Computed values

1. Ti8MnWCo2 [C2/m]: DFT (r2SCAN) crystal density 6.943 g cm⁻³, ⟨d_NN⟩ 2.570 angstrom, unit cell dimension a 8.614 angstrom, lattice parameter b 8.637 angstrom, lattice parameter c 5.213 angstrom, ∠(a, c) of the conventional cell 114.2 degrees
2. B22P3Se4 [P-3m1]: DFT (r2SCAN) crystal density 3.33 g cm⁻³, ΔE vs. competing phases 48 meV atom⁻¹, cohesive energy 5.65 eV per atom